First-principles data

compound, symmetry, case, theory, remark, result
zinc-blende BN, -, C dopant on a N site neighboring a B vacancy, PBE0, C_N–v_B can rearrange into a lower defect, acceptor ionization energy (0/1−) 2.45 eV; charge-state transition level (1−/2−) referenced to the VBM 3.05 eV
bixbyite In2O3, Ia-3, "Ce on In's site, site 24d at 0.28 0 0.25", r2SCAN with HSE06 band edges, further charges may be stable, charge-state transition level (1+/0) referenced to the VBM 2.05 eV; donor ionization energy (1+/0) 0.54 eV
monoclinic BaAsSe3, P2_1/c, "Se vacancy, reduced coordinates (0.36, 0.5, 0.27), position 4e", r2SCAN+rVV10 with HSE06 band edges, further charges may be stable, charge-state transition level (1+/0) referenced to the VBM 0.24 eV; donor ionization energy (1+/0) 2.18 eV
orthorhombic La(CN2)F, Cmcm, N vacancy, r2SCAN with HSE06 band edges, -, charge-state transition level (1+/0) referenced to the VBM 3.31 eV; donor ionization energy (1+/0) 0.64 eV; acceptor ionization energy (0/1−) 3.51 eV; charge-state transition level (0/1−) under the CBM 0.45 eV; charge-state transition level (1−/2−) referenced to the VBM 3.56 eV; charge-state transition level (1−/2−) under the CBM 0.40 eV
monoclinic CuAlTeS, Cc, Ho dopant on a Cu site, HSE06 hybrid DFT, further charges may be stable; 4f levels left out, charge-state transition level (2+/1+) referenced to the VBM 1.15 eV; charge-state transition level (2+/1+) under the CBM 1.33 eV; charge-state transition level (1+/0) referenced to the VBM 1.33 eV; donor ionization energy (1+/0) 1.15 eV; charge-state transition level (0/2−) referenced to the VBM 2.32 eV; charge-state transition level (0/2−) under the CBM 0.16 eV
tetragonal CuInSiS4, I-4, S vacancy, HSE06 hybrid DFT, -, charge-state transition level (2+/0) referenced to the VBM 0.58 eV; charge-state transition level (2+/0) under the CBM 2.14 eV; acceptor ionization energy (0/1−) 2.59 eV; charge-state transition level (0/1−) under the CBM 0.13 eV
monoclinic PdGeO4, C2/m, "F dopant on an O site, 4i site at (0.11, 0, 0.38)", r2SCAN+rVV10 with HSE06 band edges, further charges may be stable, charge-state transition level (1+/0) referenced to the VBM 2.03 eV; donor ionization energy (1+/0) 1.08 eV
tetragonal Ag3BiO3, I4_1, "Cl dopant on an O site, on the 8b lattice site at 0.04, 0.28, 0.65", r2SCAN with HSE06 band edges, further charges may be stable, charge-state transition level (1+/1−) referenced to the VBM 2.01 eV; charge-state transition level (1+/1−) under the CBM 0.61 eV
trigonal BiGaTeO6, P312, H interstitial, HSE06 hybrid DFT, -, charge-state transition level (1+/1−) referenced to the VBM 2.45 eV; charge-state transition level (1+/1−) under the CBM 1.14 eV
orthorhombic Sr2TbAlSe5, Cmc2_1, "F dopant on a Se site, 4a site at (0, 0.5, 0.91)", HSE06 hybrid DFT, 4f levels left out, charge-state transition level (1+/0) referenced to the VBM 2.42 eV; donor ionization energy (1+/0) 0.04 eV
tetragonal BaLa2Sc2O7, P4_2/mnm, "O vacancy, 8j site at (0.3, 0.3, 0.29)", r2SCAN with HSE06 band edges, further charges may be stable, charge-state transition level (2+/1+) referenced to the VBM 3.21 eV; charge-state transition level (2+/1+) under the CBM 2.12 eV; charge-state transition level (1+/0) referenced to the VBM 4.13 eV; donor ionization energy (1+/0) 1.20 eV
BaSiN2, Cmce, interstitial N, r2SCAN with HSE06 band edges, -, acceptor ionization energy (0/1−) 1.82 eV; charge-state transition level (0/1−) under the CBM 2.30 eV